With r2SCAN with HSE06 band edges, we obtain for ScGa on a β-Ga2O3(001) substrate (remark: this method failed its lab check) an n-type barrier height of -0.09 eV and a p-type barrier height of 4.28 eV. Calculations on Ba on a CdSe(10-10) substrate with r2SCAN with HSE06 band edges (remark: this method failed a lab check: a barrier's change between two contacts on one III–V crystal; this method failed a lab check: a barrier's change between two nitrides or other such compounds on Si or Ge) yield an n-type barrier height of -0.441 eV and a p-type barrier height of 1.86 eV. With r2SCAN+rVV10 with HSE06 band edges, we obtain for Fd-3m ZrMo2(110) on Pnma CaSnO3(100) (remark: this method failed a lab check: a barrier's change between two metals on one substrate) an n-type barrier height of -0.15 eV and a p-type barrier height of 4.36 eV. With r2SCAN+rVV10 with HSE06 band edges, we obtain for Cu2CdSnTe4(101) covered by PtGe(101) (remark: this method failed a lab check: a barrier's change between two metals on one substrate) an n-type barrier height of 0.31 eV and a p-type barrier height of 0.20 eV. Calculations on cubic C(100) covered by Fe2B(001) with r2SCAN+rVV10 with HSE06 band edges (remark: this method failed a lab check: a barrier's change between two metals on one substrate) yield an n-type barrier height of 3.86 eV and a p-type barrier height of 1.45 eV. Calculations on Mo3Si on an InGaAs2(001) substrate with r2SCAN with HSE06 band edges (remark: this method failed a lab check: a barrier's change between two contacts on one III–V crystal; this method failed a lab check: a barrier's change between two nitrides or other such compounds on Si or Ge) yield an n-type barrier height of -0.0460 eV and a p-type barrier height of 0.565 eV. Calculations on Os on AlSb(110) with r2SCAN with HSE06 band edges (remark: this method failed a lab check: a barrier's change between two contacts on one III–V crystal; this method failed a lab check: a barrier's change between two nitrides or other such compounds on Si or Ge) yield an n-type barrier height of 0.641 eV and a p-type barrier height of 0.930 eV. With r2SCAN+rVV10 with HSE06 band edges, we obtain for FeS2(100) covered by Co2FeSi(100) (remark: this method failed a lab check: a barrier's change between two metals on one substrate) an n-type barrier height of 0.39 eV and a p-type barrier height of 1.85 eV.